orthorhombic Cu2HgTe2 (Pmmn) by DFT (r2SCAN) -> volume of the unit cell (10 atoms) 222.9 Å³
Ag8In3Sn (R3m) by DFT (r2SCAN) -> volume of the unit cell (hexagonal axes, Z = 3) 724.4 Å³